DFT-r2SCAN predicts that Ag5Sb (C2/m) has a permittivity at 633 nm (ε1) of -10 and a permittivity at 633 nm (ε2) of 20.

DFT-r2SCAN gives La2PdPt3Al2 (P3m1) a permittivity at 633 nm (ε1) of -3.3 and a permittivity at 633 nm (ε2) of 10.

DFT-r2SCAN predicts that Pd9ZnAl2 (P4/mmm) has a permittivity at 633 nm (ε1) of -2.3 and a permittivity at 633 nm (ε2) of 30.

DFT-r2SCAN predicts that Ta2Ru6C (Fm-3m) has a permittivity at 633 nm (ε1) of 22 and a permittivity at 633 nm (ε2) of 21.

DFT-r2SCAN gives HfNiRhPt (Pmmm) a permittivity at 633 nm (ε1) of 19 and a permittivity at 633 nm (ε2) of 24.

DFT-r2SCAN gives LaPd4In2Al (R-3m) a permittivity at 633 nm (ε1) of -9.1 and a permittivity at 633 nm (ε2) of 7.3.

DFT-r2SCAN predicts that CaPdSn2 (Cmcm) has a permittivity at 633 nm (ε1) of 1.3 and a permittivity at 633 nm (ε2) of 17.

DFT-r2SCAN gives BaCoIrP2 (I-4m2) a permittivity at 633 nm (ε1) of -0.08 and a permittivity at 633 nm (ε2) of 12.